Calculated properties

| formula | symmetry | functional | conventional cell volume [Å³] | number of formula units Z |
|---|---|---|---|---|
| Ta2NbRh | P4/mmm | GGA-PBEsol | 65.70 | 1 |